Computed values

YRhOsS$_5$ in C2/m | PET-MAD, harmonic, at constant volume, on a structure that the potential relaxed and DFT didn't | harmonic heat capacity at 298 K by a learned potential 176.8 J/(mol K)
Cr$_2$Rh$_8$Zn in C2/m | DFT (r2SCAN) | energy above hull 61 meV/atom | cohesive energy 4.86 eV/atom | states at Fermi level 0.94 per eV per atom | unenhanced Sommerfeld coefficient 24.3 mJ/(mol K²) | density 11.03 g/cm³
V$_4$Mo in R$\bar{3}$m | DFT (r2SCAN) | energy above hull 6 meV/atom | cohesive energy 4.93 eV/atom | states at Fermi level 1.25 per eV per atom | unenhanced Sommerfeld coefficient 14.75 mJ/(mol K²) | density 7.27 g/cm³
HfPdZn2 in P4/mmm | PBEsol+DMFT | electronic heat capacity coefficient γ 5.208 mJ/(mol K²)